Calculated properties

compound & space group & method & me* [mₑ] \\
\hline
La3MoO7 & P212121 & r²SCAN+U & 6.70 \\